K2S2O7 (C2, monoclinic) | HSE06 | magnetic moment per formula unit: 0.00 μB
MoAlP (I4mm, tetragonal) | r2SCAN | magnetic moment per formula unit: 0.00 μB
Tl2CrFCl3 (Immm, orthorhombic) | HISS (remark: another spin order may be lower) | magnetic moment per formula unit: 4.00 μB
VCr2W3Pt6 (C2/m) | PBEsol (remark: another spin order may be lower) | magnetic moment per formula unit: 3.29 μB